| Crystal | Space group | Functional | Splitting between the top valence band and the next same-spin band [eV] |
|---|---|---|---|
| Mg$_2$Na$_3$NpSe$_6$ | C2/m | r²SCAN | 0.01 |
| NaBa3FeO6 | R-3c | r2SCAN+U | 0.00 |